Calculated properties

crystal & space group & case & observed & method & γ [mJ/(mol K²)] \\
\hline
layered perovskite VSr$_2$O$_4$ & - & -1.5% (100) biaxial strain, out-of-plane dimension fixed & - & PBEsol+DMFT & 31.570 \\
In$_5$Ni$_2$Zr & I4/mmm & - & - & PBEsol+DMFT & 8.192 \\
(100) CuCaBaO$_3$ surface & C2/m & film thickness 6.2 Å & - & PBEsol+DMFT & 2.004 \\
GaNi$_3$ & Pm$\bar{3}$m & - & Sommerfeld coefficient 24 mJ/(mol K²) (Cu3Au type) & PBEsol+DMFT & 23.532 \\